Compound & Theory & Remark & Vibrational entropy at 300 K [k_B per atom] & Zero-point energy [meV/atom] \\
\hline
amorphous As22Ga20Se36S22 & r²SCAN+rVV10 & a learned potential made the glass & 4.41 & 31.7 \\
cobalt-boron-carbon glass (70 at.% Co, 23 at.% B and 7 at.% C) & r2SCAN meta-GGA & a learned potential made the glass & 2.73 & 55.9 \\
Si$_{20.5}$Al$_{18.1}$O$_{47.9}$N$_{13.5}$ glass & r²SCAN+rVV10 & a learned potential made the glass & 1.55 & 100 \\
amorphous Ge35Sb21S31Te13 & r²SCAN+rVV10 & a learned potential made the glass & 4.64 & 29.5 \\
amorphous B45Si32P23 oxide & r²SCAN+rVV10 & a learned potential made the glass; the cells have voids & 1.64 & 116 \\
iron-copper-boron glass (61 at.% Fe, 10 at.% Cu and 29 at.% B) & r2SCAN meta-GGA & a learned potential made the glass & 2.80 & 54.5 \\
lanthanum-calcium-titanium glass (44 at.% La, 30 at.% Ca and 26 at.% Ti) & r2SCAN meta-GGA & a learned potential made the glass; the alloy has partly unmixed & 5.57 & 20.0 \\
Si$_{25.8}$Mg$_{9.7}$B$_{6.8}$O$_{30.6}$N$_{27.2}$ glass & r²SCAN+rVV10 & a learned potential made the glass & 1.47 & 106 \\
amorphous Hf52Zr24Ta15Al9 oxide & r²SCAN+rVV10 & a learned potential made the glass & 2.33 & 70.0 \\
amorphous W71Ni29 & r2SCAN meta-GGA & a learned potential made the glass; some cells are partly ordered & 4.27 & 28.9 \\
Y-doped Ta$_2$O$_5$ glass (23 cation % Y) & r²SCAN+rVV10 & a learned potential made the glass & 2.47 & 70.0 \\
Sn-Ga-W-O glass (cation ratio Sn:Ga:W = 60:31:9) & r²SCAN+rVV10 & a learned potential made the glass & 2.33 & 70.6 \\
Zn-Al-O glass (cation ratio Zn:Al = 73:27) & r²SCAN+rVV10 & a learned potential made the glass & 2.51 & 67.8 \\
an amorphous solid of 15.0% Ga, 20.0% Ge, 65.0% Se by atoms & r²SCAN+rVV10 & a learned potential made the glass & 4.69 & 28.6 \\
IGO glass (In:Ga = 52:48) & r²SCAN+rVV10 & a learned potential made the glass & 2.51 & 65.2 \\
Si$_{34.4}$Al$_{1.8}$O$_{48.5}$N$_{15.3}$ glass & r²SCAN+rVV10 & a learned potential made the glass & 1.53 & 106 \\
amorphous Si95H5 at 2.312 g/cm³ & r²SCAN+rVV10 & a learned potential made the glass & 2.41 & 65.9 \\
amorphous Ni61Ta29Si10 & r2SCAN meta-GGA & a learned potential made the glass & 3.84 & 34.8 \\
tungsten-tantalum-iridium glass (54 at.% W, 38 at.% Ta and 8 at.% Ir) & r2SCAN meta-GGA & a learned potential made the glass; some cells are partly ordered & 4.68 & 24.5 \\
amorphous In35Zn25Ge21Sn19 oxide & r²SCAN+rVV10 & a learned potential made the glass & 2.55 & 66.0 \\
Hf$_{17}$Zr$_{11}$Al$_{7.4}$O$_{60.1}$N$_{4.5}$ glass & r²SCAN+rVV10 & a learned potential made the glass & 2.23 & 72.1 \\
Y-Hf-O glass (cation ratio Y:Hf = 64:36) & r²SCAN+rVV10 & a learned potential made the glass & 2.57 & 61.7 \\
iron-phosphorus glass (77 at.% Fe and 23 at.% P) & r2SCAN meta-GGA & a learned potential made the glass & 3.39 & 40.3 \\
Si$_{27.2}$O$_{60.5}$Na$_{12.3}$ glass & r²SCAN+rVV10 & a learned potential made the glass & 2.02 & 93.5 \\
Si$_{37.3}$Zr$_2$O$_{24.9}$N$_{35.8}$ glass & r²SCAN+rVV10 & a learned potential made the glass & 1.38 & 107 \\
boron-carbon glass (39 at.% B and 61 at.% C, 3.122 g/cc) & r²SCAN+rVV10 & a learned potential made the glass; the glass is under strong stress & 0.580 & 154 \\
Hf$_{24.1}$Al$_{16}$O$_{35.3}$N$_{24.6}$ glass & r²SCAN+rVV10 & a learned potential made the glass & 2.15 & 76.6 \\
arsenic-antimony-tellurium glass (21 at.% As, 32 at.% Sb and 47 at.% Te) & r²SCAN+rVV10 & a learned potential made the glass & 5.81 & 18.8 \\
Si-Ti-La-Sr-O glass (cation ratio Si:Ti:La:Sr = 50:25:16:9) & r²SCAN+rVV10 & a learned potential made the glass & 2.12 & 85.4 \\
antimony-tellurium glass (15 at.% Sb and 85 at.% Te) & r²SCAN+rVV10 & a learned potential made the glass & 6.23 & 15.9 \\
Si$_{27.2}$Ca$_{16}$O$_{29.5}$N$_{27.3}$ glass & r²SCAN+rVV10 & a learned potential made the glass & 1.80 & 92.6 \\
Nb-Ga-O glass (cation ratio Nb:Ga = 55:45) & r²SCAN+rVV10 & a learned potential made the glass & 2.37 & 72.2 \\